r2SCAN gives orthorhombic Sc2Fe2Al intermetallic (space group No. 71) a volume of the conventional unit cell (Z = 2) of 169.4 Å³ and a volume per atom of 16.94 Å³.

r2SCAN gives Mn2RuGaN (space group P4/mmm) a unit cell volume (5 atoms) of 62.21 Å³.

PBEsol predicts that Ba2SnWS6 (space group Pmn21) has a unit-cell volume (Z = 2) of 495.9 Å³ and a volume per atom of 24.79 Å³.

GFN1-xTB (tight binding) gives trigonal TaSi3C2Ge2 (space group No. 156) a volume of the unit cell of 122.8 Å³ and a number of atoms in the cell of 8.

PBE gives SnSO5 (space group Pnma) a cell volume V (28 atoms) of 436.6 Å³.

HSE06+D3(BJ) gives monoclinic HfSn2Se4Te2 (space group No. 12) (remark: doubtful: it relaxed to a cell whose proportions differ from the given one's by over 8%) a cell volume V of 469.7 Å³, a number of formula units Z of 2 and a volume per atom of 26.09 Å³.

optB88-vdW predicts that orthorhombic TaNb2P3 (tantalum niobium phosphide) (space group No. 38) has a unit cell volume of 195.0 Å³ and a number of atoms in the cell of 12.

PBE gives tetragonal HfZr2CN2 (space group No. 107) a unit cell volume (12 atoms) of 147.5 Å³.